Cu₂Cd₀.₃₃₃Mg₀.₆₆₇SiSe₄ (space group #31), randomly substituted solid solution
functional: HSE06
calculated band gap with SOC: 1.89 eV
calculated band-gap bowing: 0.09 eV

Sc3Au2Ga (space group P4/mmm)
functional: r2SCAN
reflectivity at 450 nm: 42 %
reflectivity at 550 nm: 47 %
reflectivity at 633 nm: 53 %
reflectivity at 650 nm: 53 %

MnTa₂S₆ (manganese tantalum sulfide) (space group #12)
functional: LDA
calculated band gap: 0.00 eV

PbZn₃Se₂Te₂ (space group #8)
functional: HSE06
min. optical phonon freq. at Γ (imag. as negative): 29.43 cm^-1